Calculated properties

r²SCAN run on half-Heusler MgPtSb finished: r.m.s. band velocity at the Fermi level = 0.88 ×10⁶ m/s, ω_log = 12 meV, Allen–Dynes root-mean-square phonon frequency ω2 = 16 meV, λ⟨(ħω)²⟩ = 100 meV², phonon energy at which the cumulative electron-phonon coupling λ(ω) reaches half its total = 12 meV, maximum phonon energy = 32 meV
r²SCAN run on Sc6SiS5 [C2/m] finished: r.m.s. band velocity at the Fermi level = 0.58 ×10⁶ m/s, ω_log = 23 meV, Allen–Dynes root-mean-square phonon frequency ω2 = 26 meV, λ⟨(ħω)²⟩ = 260 meV², phonon energy at which the cumulative electron-phonon coupling λ(ω) reaches half its total = 22 meV, maximum phonon energy = 48 meV
r²SCAN run on Ir4SiP [P4/mmm] finished: r.m.s. band velocity at the Fermi level = 0.81 ×10⁶ m/s, ω_log = 16 meV, Allen–Dynes root-mean-square phonon frequency ω2 = 22 meV, λ⟨(ħω)²⟩ = 190 meV², phonon energy at which the cumulative electron-phonon coupling λ(ω) reaches half its total = 17 meV, maximum phonon energy = 51 meV
r²SCAN run on Pd₃Se₄ [No. 227] finished: r.m.s. band velocity at the Fermi level = 0.37 ×10⁶ m/s, ω_log = 11 meV, Allen–Dynes root-mean-square phonon frequency ω2 = 16 meV, λ⟨(ħω)²⟩ = 100 meV², phonon energy at which the cumulative electron-phonon coupling λ(ω) reaches half its total = 13 meV, maximum phonon energy = 30 meV